Computed values

## BaLa<sub>2</sub>RuO<sub>7</sub> in P2<sub>1</sub>/c, #14
r2SCAN results
remark: without LO-TO splitting
maximum zone-center phonon frequency (no LO-TO splitting): 698 cm⁻¹

## InGaBr<sub>6</sub> in C2, #5
r²SCAN+D3(BJ) results
remark: without LO-TO splitting
maximum zone-center phonon frequency (no LO-TO splitting): 221 cm⁻¹

## TiRh2Al3 in P4/mmm, -0.75% biaxial strain in the (001) plane
PET-OMat-S (machine-learned potential) results
remark: without LO-TO splitting
maximum zone-center phonon frequency (no LO-TO splitting): 368 cm⁻¹

## In<sub>2</sub>HfBr<sub>6</sub> in C2/m, #12
PET-MAD-S 1.6 (machine-learned potential) results
remark: without LO-TO splitting
maximum zone-center phonon frequency (no LO-TO splitting): 206 cm⁻¹

## Co<sub>2</sub>In<sub>3</sub>Ni<sub>2</sub> in R3m, #160
SevenNet-l3i5 (machine-learned potential) results
remark: without LO-TO splitting
maximum zone-center phonon frequency (no LO-TO splitting): 277 cm⁻¹

## CsMgN<sub>3</sub>O<sub>6</sub> in R3, #146
MACE-MPA-0 (machine-learned potential) results
remark: without LO-TO splitting
maximum zone-center phonon frequency (no LO-TO splitting): 1404 cm⁻¹

## Zr3Sb4 in I4/mmm
PET-OMAD-S (machine-learned potential) results
remark: without LO-TO splitting
maximum zone-center phonon frequency (no LO-TO splitting): 213 cm⁻¹

## Ca2ZnAl in Cmcm
HSE06 results
remark: without LO-TO splitting
maximum zone-center phonon frequency (no LO-TO splitting): 296 cm⁻¹